Simulation summary

We ran r2SCAN on Sc6IrO12 (space group R-3) and found that its rms displacement along one axis at 298 K (Sc) is 0.070 Å, its rms displacement along one axis at 298 K (Ir) is 0.052 Å and its rms displacement along one axis at 298 K (O) is 0.080 Å.
We ran r²SCAN+rVV10 on Cu₂MoBr₆ (space group R3̄) and found that its barrier to sliding is 2.19 meV/Å² and its barrier to sliding, at the harder gap if there are two is 2.19 meV/Å².
When Sr₂IrZn₆ (space group P3̄m1) is calculated with r2SCAN, the nearest neighbours (Ir–Zn) is 2.61 Å and the nearest neighbours (Sr–Zn) is 3.12 Å.
We ran HSE06 on ordered Mo₀.₂₅W₀.₇₅O₃ (space group Pm) (+1.6% biaxial strain in (001), no Poisson relaxation) (remark: doubtful: two programs disagree under PBEsol) and found that its calculated smallest direct gap is 2.411 eV.
When Rb₂Ce₂USe₆ (space group C2/m) is calculated with r²SCAN+rVV10 shifted to the HSE06 gap, the refractive index at 589 nm (perpendicular to the ab plane) is 2.00, the refractive index at 589 nm (along b) is 2.21 and the refractive index at 589 nm (along a) is 2.23.
When SrPdPtGa2 (space group P4/nmm) is calculated with r2SCAN, the bulk modulus is 99 GPa.
When SrInAlO₄ (space group P2₁2₁2₁) is calculated with r2SCAN, the volume is 13 Å³ per atom.
Measurements on bulk AgCl (face-centred cubic, Fm-3m) find a band gap of 3.3 eV. We ran mTASK on the (100) surface plane of AgCl (space group P4₂/mnm) (film 10.6 angstroms in thickness) and found that its calculated band gap is 2.7 eV.
When Tl₃Ce₂MnS₆ (space group C2/m) is calculated with r²SCAN+rVV10, the magnetic moment is 0.0 μB per atom.
We ran r2SCAN on Y2RuZn2 (space group Immm) and found that its nearest neighbours (Zn–Zn) is 2.38 Å, its nearest neighbours (Ru–Zn) is 2.64 Å and its nearest neighbours (Y–Ru) is 2.91 Å.
When CaAu₆In₅ (space group C2/m) is calculated with r2SCAN, the absorption of a small sphere in water (400 to 700 nm) is 14 μm²/μm³ and the absorption of a small sphere in water (700 to 1350 nm) is 2.5 μm²/μm³.
When κ-Zr₉Mo₄O₃ is calculated with r2SCAN, the volume is 17 Å³ per atom.
We ran r2SCAN on Y₃ZrO (space group Pm3̄m) and found that its mean Bader charge (Y) is 1.06 e, its mean Bader charge (Zr) is -1.61 e and its mean Bader charge (O) is -1.58 e.
When Na₅Al(PO₄)₂F₂ (space group P3̄) (calculated at 300 K) is calculated with r2SCAN, the frequency below which heat is carried (50%) is 53 cm-1 and the frequency below which heat is carried (90%) is 235 cm-1.
When La₈IrGe₂ (space group C2/m) is calculated with r2SCAN, the field gradient Vzz (Ge) is -4.43 ×10²¹ V/m², the field gradient's asymmetry (Ge) is 0.40, the quadrupole coupling size (Ge) is 21.0 MHz and the highest NQR line (Ge) is 3.45 MHz.
When CdZn₂BiSb (space group P3̄m1) (2/2 superlattice) is calculated with r2SCAN, the calculated band gap is 0.0 eV.